DFT results

1. LaBe$_2$B$_2$O$_6$F (Pmn2$_1$, orthorhombic): r2SCAN+rVV10 unit cell volume 206.6 Å³, number of atoms in the cell 24
2. SnSiGe$_2$ (P6$_3$mc, hexagonal): PBEsol unit cell volume 199.5 Å³, number of formula units Z 2
3. Sr$_2$CuAl (R3m, rhombohedral): PET-OMat-S (machine-learned potential) unit cell volume (hexagonal axes) 402.7 Å³, number of formula units Z 3
4. Cu2CoBr4 (I-42m): PBEsol unit cell volume (14 atoms) 334.1 Å³